First-principles data

r2SCAN+rVV10 gives Ni4TeS3 (Pm) a volume of the conventional unit cell of 136.5 Å³ and a number of formula units Z of 1.
r2SCAN+U gives Ni2O6Te (No. 136) a unit cell volume of 182.2 Å³, a number of atoms in the cell of 18 and a volume per atom of 10.12 Å³.
r2SCAN+rVV10 gives MnTa4S10 (R3m) a cell volume V (hexagonal axes) of 865.8 Å³ and a number of atoms in the cell of 45.
r2SCAN+rVV10 gives the calcium tin bromide CaSn3Br8 (No. 166) a unit cell volume (hexagonal axes, 36 atoms) of 1207 Å³ and a volume per atom of 33.52 Å³.